First-principles data

Within DFT-r2SCAN, ZrPt (Cmcm) is found to have an EFG Vzz (Zr) of -1.13 ×10²¹ V/m², an asymmetry parameter of the electric field gradient at Zr of 0.96, a Zr quadrupolar coupling magnitude of 4.79 MHz and a highest Zr NQR frequency of 1.27 MHz.
rhombohedral CsPt₄O₈ (R-3m, rhombohedral) was studied in DFT-r2SCAN, where its EFG Vzz (Cs) equals -8.11 ×10²¹ V/m², its asymmetry parameter of the electric field gradient at Cs equals 0.00, its Cs quadrupolar coupling magnitude equals 0.673 MHz and its highest Cs NQR frequency equals 0.144 MHz.
triclinic NbSeSBr₂ (P-1, triclinic) was studied in r2SCAN+rVV10, where its EFG Vzz (Nb) equals 7.85 ×10²¹ V/m², its asymmetry parameter of the electric field gradient at Nb equals 0.17, its Nb quadrupolar coupling magnitude equals 60.7 MHz, its highest Nb NQR frequency equals 10.1 MHz, its EFG Vzz (Se) equals 42.5 ×10²¹ V/m² and its asymmetry parameter of the electric field gradient at Se equals 0.26.
Within DFT-r2SCAN, trigonal Na₂SeF₆ (P-31m, trigonal) is found to have an EFG Vzz (Na) of -0.058 ×10²¹ V/m², an asymmetry parameter of the electric field gradient at Na of 0.00, a Na quadrupolar coupling magnitude of 0.147 MHz, a highest Na NQR frequency of 0.074 MHz, an EFG Vzz (Se) of -0.51 ×10²¹ V/m² and an asymmetry parameter of the electric field gradient at Se of 0.00.
Within r2SCAN+U, tetragonal NaAgCuF₆ (P4₂nm, tetragonal) is found to have an EFG Vzz (Na) of -0.77 ×10²¹ V/m², an asymmetry parameter of the electric field gradient at Na of 0.46, a Na quadrupolar coupling magnitude of 1.93 MHz, a highest Na NQR frequency of 1.00 MHz, an EFG Vzz (Ag) of 25.3 ×10²¹ V/m² and an asymmetry parameter of the electric field gradient at Ag of 0.19.
rhombohedral Ag₆MnCl₁₂ (R-3, rhombohedral) was studied in r2SCAN+U+rVV10, where its EFG Vzz (Ag) equals -1.75 ×10²¹ V/m², its asymmetry parameter of the electric field gradient at Ag equals 0.69, its EFG Vzz (Mn) equals -0.08 ×10²¹ V/m², its asymmetry parameter of the electric field gradient at Mn equals 0.00, its Mn quadrupolar coupling magnitude equals 0.623 MHz and its highest Mn NQR frequency equals 0.187 MHz.
tetragonal La₂Au₄Ga₃Sb (P-4m2, tetragonal) was studied in DFT-r2SCAN, where its EFG Vzz (La) equals 4.91 ×10²¹ V/m², its asymmetry parameter of the electric field gradient at La equals 0.77, its La quadrupolar coupling magnitude equals 24.4 MHz, its highest La NQR frequency equals 4.91 MHz, its EFG Vzz (Sb) equals -10.7 ×10²¹ V/m² and its asymmetry parameter of the electric field gradient at Sb equals 0.00.
Within DFT-r2SCAN, rhombohedral Ir₃Zn₂Ga₂ (R-3m, rhombohedral) is found to have an EFG Vzz (Zn) of -4.28 ×10²¹ V/m², an asymmetry parameter of the electric field gradient at Zn of 0.00, a Zn quadrupolar coupling magnitude of 12.6 MHz, a highest Zn NQR frequency of 3.79 MHz, an EFG Vzz (Ga) of 7.94 ×10²¹ V/m² and an asymmetry parameter of the electric field gradient at Ga of 0.00.
tetragonal Ba₉Ge₄O (I4/m, tetragonal) was studied in DFT-r2SCAN, where its EFG Vzz (Ge) equals -2.82 ×10²¹ V/m², its asymmetry parameter of the electric field gradient at Ge equals 0.58, its Ge quadrupolar coupling magnitude equals 13.4 MHz, its highest Ge NQR frequency equals 2.17 MHz, its EFG Vzz (O) equals 0.036 ×10²¹ V/m² and its asymmetry parameter of the electric field gradient at O equals 0.00.
monoclinic CrOF (P2₁/c, monoclinic) was studied in r2SCAN+U, where its EFG Vzz (Cr) equals -0.79 ×10²¹ V/m², its asymmetry parameter of the electric field gradient at Cr equals 0.72, its Cr quadrupolar coupling magnitude equals 2.87 MHz, its highest Cr NQR frequency equals 1.55 MHz, its EFG Vzz (O) equals -8.34 ×10²¹ V/m² and its asymmetry parameter of the electric field gradient at O equals 0.32.
monoclinic Ti₂Nb₄Zn₃C₃ (C2/c, monoclinic) was studied in DFT-r2SCAN, where its EFG Vzz (Ti) equals 1.50 ×10²¹ V/m², its asymmetry parameter of the electric field gradient at Ti equals 0.41, its Ti quadrupolar coupling magnitude equals 8.95 MHz and its highest Ti NQR frequency equals 1.88 MHz.
Within DFT-r2SCAN, Zr3Al (P63/mmc) is found to have an EFG Vzz (Zr) of -0.80 ×10²¹ V/m², an asymmetry parameter of the electric field gradient at Zr of 0.80, a Zr quadrupolar coupling magnitude of 3.41 MHz, a highest Zr NQR frequency of 0.932 MHz, an EFG Vzz (Al) of -0.11 ×10²¹ V/m² and an asymmetry parameter of the electric field gradient at Al of 0.00.
Within DFT-r2SCAN, tetragonal SrZrRh (P4/nmm, tetragonal) is found to have an EFG Vzz (Sr) of -1.50 ×10²¹ V/m², an asymmetry parameter of the electric field gradient at Sr of 0.00, a Sr quadrupolar coupling magnitude of 11.1 MHz, a highest Sr NQR frequency of 1.84 MHz, an EFG Vzz (Zr) of 6.55 ×10²¹ V/m² and an asymmetry parameter of the electric field gradient at Zr of 0.00.
monoclinic Cr₂Rh₆Pd (C2/m, monoclinic) was studied in DFT-r2SCAN, where its EFG Vzz (Cr) equals -0.51 ×10²¹ V/m², its asymmetry parameter of the electric field gradient at Cr equals 0.11, its Cr quadrupolar coupling magnitude equals 1.84 MHz, its highest Cr NQR frequency equals 0.920 MHz, its EFG Vzz (Pd) equals -3.62 ×10²¹ V/m² and its asymmetry parameter of the electric field gradient at Pd equals 0.51.
Within DFT-r2SCAN, MgAg2Au2 (C2/m) is found to have an EFG Vzz (Mg) of 0.54 ×10²¹ V/m², an asymmetry parameter of the electric field gradient at Mg of 0.21, a Mg quadrupolar coupling magnitude of 2.59 MHz, a highest Mg NQR frequency of 0.770 MHz, an EFG Vzz (Ag) of -1.78 ×10²¹ V/m² and an asymmetry parameter of the electric field gradient at Ag of 0.68.
rhombohedral Cs₂PbNb₆Br₁₈ (R-3, rhombohedral) was studied in r2SCAN+rVV10, where its EFG Vzz (Cs) equals 3.08 ×10²¹ V/m², its asymmetry parameter of the electric field gradient at Cs equals 0.00, its Cs quadrupolar coupling magnitude equals 0.256 MHz, its highest Cs NQR frequency equals 0.055 MHz, its EFG Vzz (Pb) equals -0.66 ×10²¹ V/m² and its asymmetry parameter of the electric field gradient at Pb equals 0.00.
monoclinic Y₂ZrNbN₄ (P2/m, monoclinic) was studied in DFT-r2SCAN, where its EFG Vzz (Zr) equals -0.85 ×10²¹ V/m², its asymmetry parameter of the electric field gradient at Zr equals 0.37, its Zr quadrupolar coupling magnitude equals 3.61 MHz, its highest Zr NQR frequency equals 1.05 MHz, its EFG Vzz (Nb) equals -1.80 ×10²¹ V/m² and its asymmetry parameter of the electric field gradient at Nb equals 0.87.
Within DFT-r2SCAN, NiRhZnGe (I-4m2) is found to have an EFG Vzz (Zn) of -3.18 ×10²¹ V/m², an asymmetry parameter of the electric field gradient at Zn of 0.00, a Zn quadrupolar coupling magnitude of 9.38 MHz, a highest Zn NQR frequency of 2.81 MHz, an EFG Vzz (Ge) of -4.02 ×10²¹ V/m² and an asymmetry parameter of the electric field gradient at Ge of 0.00.
AcPd2Al3 (P6/mmm) was studied in DFT-r2SCAN, where its EFG Vzz (Al) equals -1.56 ×10²¹ V/m², its asymmetry parameter of the electric field gradient at Al equals 0.08, its Al quadrupolar coupling magnitude equals 5.54 MHz and its highest Al NQR frequency equals 1.66 MHz.
rhombohedral GdNi₁₂B₆ (R-3m, rhombohedral) was studied in DFT-r2SCAN, where its EFG Vzz (Gd) equals -4.83 ×10²¹ V/m², its asymmetry parameter of the electric field gradient at Gd equals 0.00, its Gd quadrupolar coupling magnitude equals 148 MHz, its highest Gd NQR frequency equals 74.2 MHz, its EFG Vzz (B) equals 0.59 ×10²¹ V/m² and its asymmetry parameter of the electric field gradient at B equals 0.45.
Within DFT-r2SCAN, monoclinic Ta₁₂NbO₃₃ (C2, monoclinic) is found to have an EFG Vzz (Nb) of 7.86 ×10²¹ V/m², an asymmetry parameter of the electric field gradient at Nb of 0.06, a Nb quadrupolar coupling magnitude of 60.8 MHz and a highest Nb NQR frequency of 10.1 MHz.
tetragonal BaRuIrSi₂ (I-4m2, tetragonal) was studied in DFT-r2SCAN, where its EFG Vzz (Si) equals 2.86 ×10²¹ V/m² and its asymmetry parameter of the electric field gradient at Si equals 0.21.
Within r2SCAN+rVV10, AgTeSe2 (P4/mmm) is found to have an EFG Vzz (Ag) of 0.96 ×10²¹ V/m² and an asymmetry parameter of the electric field gradient at Ag of 0.00.
YScCu2Ge2 (P-3m1) was studied in DFT-r2SCAN, where its EFG Vzz (Cu) equals 4.86 ×10²¹ V/m², its asymmetry parameter of the electric field gradient at Cu equals 0.00, its Cu quadrupolar coupling magnitude equals 25.9 MHz, its highest Cu NQR frequency equals 12.9 MHz, its EFG Vzz (Ge) equals 2.56 ×10²¹ V/m² and its asymmetry parameter of the electric field gradient at Ge equals 0.00.